Simulation summary

Li<sub>7</sub>Cr<sub>2</sub>O<sub>6</sub>F<sub>3</sub> in C2/m, #12 by r2SCAN -> site magnetic moment (max.) 1.64 Bohr magnetons, magnetization 0.00 T, ferromagnetic stabilization energy relative to the lowest competing magnetic order -11 meV per magnetic atom
CaMg4Hg in Cmcm by r2SCAN -> net magnetic moment μ 0.00 μB per atom
Ru<sub>2</sub>Os<sub>5</sub>B<sub>4</sub> in R-3m, #166 by r2SCAN -> density 16.06 g cm⁻³, E<sub>compound</sub> − E<sub>competing</sub> phases 44 meV/atom, cohesive energy (E<sub>coh</sub>) 7.27 eV/atom, density of states at the Fermi energy 0.33 per eV per atom
Tl<sub>3</sub>AsSe<sub>4</sub> in I-43m, #217 by HSE06 -> computed smallest direct band-gap energy E<sub>g</sub>,dir 1.50 eV